[PET-OMAD-S (machine-learned potential)] HfV4Si3 [I4/mcm]: cell volume = 441.4 Å³, number of atoms in the cell = 32
[HSEsol] NbS4 [I4/mcm]: cell volume (20 atoms) = 431.4 Å³, volume per atom = 21.57 Å³
[OFR2] YCu2As2 [P-3m1]: cell volume (Z = 1) = 91.10 Å³
[PET-OMat-S (machine-learned potential)] TiZnGa2 [P4/mmm]: cell volume = 61.50 Å³, number of formula units Z = 1
[DFT (LDA)] VRu4Be3 [Im-3m]: cell volume (Z = 2) = 176.0 Å³, volume per atom = 11.00 Å³
[DFT-r2SCAN] BaAuSi [Immm]: cell volume = 331.2 Å³, number of formula units Z = 4
[DFT-PBEsol] SnGe3O8 [Cmmm]: cell volume (24 atoms) = 242.9 Å³
[DFT-r2SCAN] MnCu8 [I4/mmm]: cell volume = 213.1 Å³, number of formula units Z = 2, volume per atom = 11.84 Å³
[DFT-r2SCAN] IrCu11 [P-62m]: cell volume = 141.8 Å³, number of atoms in the cell = 12
[DFT-PBEsol] KLi2As [Pmmn]: cell volume (Z = 2) = 183.7 Å³
[r2SCAN+D4] Bi3CdO5I [P21]: cell volume = 396.4 Å³, number of atoms in the cell = 20
[DFT-HSE06] V3W [P4/mmm]: cell volume = 54.92 Å³, number of formula units Z = 1, volume per atom = 13.73 Å³
[DFT-r2SCAN] NdMn6GaGe5 [Amm2]: cell volume (Z = 2) = 420.4 Å³
[DFT-r2SCAN] MgHfWO6 [P42nm]: cell volume = 207.4 Å³, number of atoms in the cell = 18
[r2SCAN+rVV10] Tl3CdSbO5 [P-1]: cell volume = 361.6 Å³, number of atoms in the cell = 20
[DFT-r2SCAN] B2 TiPd [Pm-3m]: cell volume (2 atoms) = 31.47 Å³